formula & symmetry & theory & remark & result \\
\hline
GeSbTe3 & Pc, monoclinic & HSE06 & - & unit cell volume (Z = 4) 763.4 Å³; volume per atom 38.17 Å³ \\
FeMn5Ni8Pt2 & P-1, triclinic & r²SCAN & doubtful: this method may have relaxed the cell to another structure than the given one & unit cell volume 198.2 Å³; number of formula units Z 1 \\